- Pb2KRb2F7 (space group No. 12): DFT (r2SCAN) mean Bader charge (Rb) 0.90 e, mean Bader charge (K) 0.91 e, mean Bader charge (Pb) 1.55 e, mean Bader charge (F) -0.83 e
- SrCaSi(001)/KNdS2(10-11) stack, coincidence cell 2: r2SCAN+rVV10 work of separation 0.688 J/m², shortest distance across 2.76 Å, interface dipole 0.150 eV
- ZnHoCsTe3 (space group No. 63), N-on-Te substitution, 8f (0, 0.38, 0.56): DD-RSH-CAM (remark: 4f levels left out) transition level above valence band (+1/-1) 0.51 eV, transition level below conduction band (+1/-1) 1.92 eV
- Ga4BaO7 (space group No. 15): DFT (r2SCAN) electron density of states mass 0.38 m_e, effective density of conduction states at 300 K 5.8e+18 per cm³, distance to the next conduction band 2.39 eV, hole mass 2.5 m_e, hole density of states mass 8.1 m_e, effective density of valence states at 300 K 5.8e+20 per cm³